| Formula | Space group | Case | Theory | Remark | Formation energy from the elements [eV per atom] | experiment |
|---|---|---|---|---|---|---|
| PbNiMo2O8 | P-3m1 | - | r2SCAN+U | - | -1.76 | - |
| Tl2NpTe3 | C2/m | - | r2SCAN+rVV10 | - | -0.74 | - |
| platinum monosulfide (PtS) | F-43m | - | r2SCAN | - | -0.03 | PtS (cooperite, P42/mmc): formation enthalpy = -0.423 eV/atom |
| NbMo2Ge6 | C222 | - | r2SCAN | - | -0.14 | - |
| Hf3ZrCN3 | Pm-3m | - | r2SCAN+SOC | - | -1.75 | - |
| Rb2BaAs2O6 | C2/m | - | r2SCAN | - | -1.98 | - |
| Ba2Mg3H10 | C2/m | - | r2SCAN | - | -0.47 | - |
| BaAlGe | P-6m2 | - | r2SCAN+rVV10 | - | -0.59 | - |
| Cs2K2CdAs2 | R-3m | - | MS2 | doubtful: it includes the strain energy of another functional's geometry | -0.42 | - |
| Cr3RuAl4 | P4/mmm | - | PBEsol | - | -0.14 | - |
| FeCo5Ga2 | I4/mmm | - | r2SCAN | - | -0.13 | - |
| TiFe3Co4 | P4/mmm | - | r2SCAN | - | -0.25 | - |
| Sr8Mn3N9 | P21/c | - | r2SCAN | - | -0.89 | - |
| Cs9MgI11 | P63 | - | r2SCAN | - | -1.65 | - |
| Sc5Se3 | Pnma | - | r2SCAN | - | -1.24 | - |
| SrCaZnSn | F-43m | - | r2SCAN | - | -0.53 | - |
| Y3ScGeBiS2 | Pm | - | r2SCAN+SOC | - | -1.60 | - |
| Nb3Cu | Pm-3n | - | HSE06 | - | 0.12 | - |
| Ba3Ag2Sb4 | C2/m | - | r2SCAN+rVV10 | - | -0.85 | - |
| La5AlSi2 | I4/mcm | - | r2SCAN | - | -0.56 | - |
| Sc5Ir2Au2 | Cmce | - | r2SCAN | - | -0.86 | - |
| HfInN2 | P4/mmm | 1/1 superlattice | RPA@r2SCAN | - | -0.63 | - |
| YMgGaS4 | Imma | - | r2SCAN | - | -1.57 | - |
| CoNi8Sn2S2 | I-4m2 | - | r2SCAN | - | -0.21 | - |